{"formula": "ordered CdTe0.8S0.2", "sg": "R3m", "case": "(11-20) face, outermost layer Cd5Te4S, subsurface Cd5Te4S, from the bulk band edges", "xc": "HSE", "surface electron affinity (EA) [eV]": 4.5}
{"formula": "Al3GaPSb3", "sg": "R3m", "case": "(11-20) face, 10.6 Å slab", "xc": "GGA-PBEsol", "surface electron affinity (EA) [eV]": 4.4}
{"formula": "Rb3PO4", "sg": "Pnma", "case": "(011) surface, ending in Rb over Rb and O, from the bulk band edges", "xc": "r²SCAN", "surface electron affinity (EA) [eV]": -0.6}
{"formula": "double perovskite Sr2AlTaO6", "sg": "Fm-3m", "case": "(100) surface, ending in AlTaO4 over Sr2O2, from the bulk band edges", "xc": "r²SCAN", "surface electron affinity (EA) [eV]": 2.1}
{"formula": "OsCrKO6", "sg": "P312", "case": "(11-20) face, 7.6 Å slab", "xc": "GGA-PBEsol", "remark": "not the ground state", "surface electron affinity (EA) [eV]": 5.2}
{"formula": "Rb5Cl4I", "sg": "C2/m", "case": "(100) surface, 13.7 Å film", "xc": "r²SCAN", "surface electron affinity (EA) [eV]": 0.7}
{"formula": "barium sulfide", "sg": "Pm-3m", "case": "(211) face, outermost layer a half layer of BaS, subsurface BaS, from the bulk band edges", "observed": "BaS (cubic, Fm-3m): surface electron affinity = 0.84 eV (800 K)", "xc": "HSE", "surface electron affinity (EA) [eV]": 2.0}
{"formula": "Bi6TeO12", "sg": "R-3", "case": "(11-20) face, outermost layer Bi, subsurface O and O, from the bulk band edges", "xc": "HSE", "surface electron affinity (EA) [eV]": 2.0}
{"formula": "C4H14Br4N2Pb", "sg": "P-1", "case": "(112) face, outermost layer 2 Br, subsurface H7Br, from the bulk band edges", "xc": "HSE", "surface electron affinity (EA) [eV]": 2.9}
{"formula": "defect chalcopyrite zinc thiogallate", "case": "(110) face, outermost layer a half layer of GaS2, subsurface ZnGaS2, from the bulk band edges", "xc": "r²SCAN", "surface electron affinity (EA) [eV]": 4.3}
{"formula": "YScO2S", "sg": "P4mm", "case": "(100) surface, ending in half a plane of YO over ScOS, from the bulk band edges", "xc": "r²SCAN", "surface electron affinity (EA) [eV]": 0.9}
{"formula": "C20H26MnN4O12S2", "sg": "P-1", "case": "(1-10) face, outermost layer H2O (out of CH2O), subsurface 2 O (out of HO2), 2 H, H, 2 H (out of CH2), H (out of H2N), C3O (out of C4O), CS, MnC2H3N2O4 (out of MnC2H4N2O4) and CS, from the bulk band edges", "xc": "HSE", "surface electron affinity (EA) [eV]": 3.8}
{"formula": "Pt2Sr3O6", "sg": "C2/c", "case": "(001) face, outermost layer Sr, subsurface O, from the bulk band edges", "xc": "r²SCAN", "surface electron affinity (EA) [eV]": 1.6}
{"formula": "La5Si3O13", "sg": "P63/m", "case": "(10-11) face, outermost layer a half layer of O, subsurface La, O, a half layer of O and LaSiO, from the bulk band edges", "xc": "HSE", "surface electron affinity (EA) [eV]": 2.4}
{"formula": "Bi2Mg2Ba", "sg": "P-3m1", "case": "(10-11) face, outermost layer Mg, subsurface Bi, from the bulk band edges", "xc": "r2SCAN+rVV10", "surface electron affinity (EA) [eV]": 2.7}
{"formula": "ordered WSe1.5S0.5", "sg": "P-6m2", "case": "(0001) face, outermost layer Se, subsurface W, Se and S, from the bulk band edges", "xc": "HSE", "surface electron affinity (EA) [eV]": 4.3}